| crystal | symmetry | method | result |
|---|---|---|---|
| monoclinic Y4AsTe2Se | P2/m, no. 10 | r2SCAN+rVV10 | occupied Te 5s band centre relative to EF -12.63 eV; per-atom electron population of the occupied Te(5p) states 4.6; occupied Te 5p band centre relative to EF -4.23 eV; per-atom electron population of the occupied Se(4p) states 4.6; occupied Se 4p band centre relative to EF -5.27 eV |
| monoclinic YAgCuTe3 | P21/m, no. 11 | r2SCAN+rVV10 | occupied Te 5s band centre relative to EF -11.17 eV; per-atom electron population of the occupied Te(5p) states 4.6; occupied Te 5p band centre relative to EF -2.68 eV |